Calculated properties

When tetragonal La₁₁In₆Ge₄ in I4/mmm, tetragonal is calculated with r²SCAN, the E_hull is 9 meV atom⁻¹, the cohesive energy (E_coh) is 4.28 eV atom⁻¹, the electronic DOS g(EF) is 0.63 per eV per atom, the γ_bare is 31.1 mJ/(mol K²) and the D_calc is 6.54 g/cm3.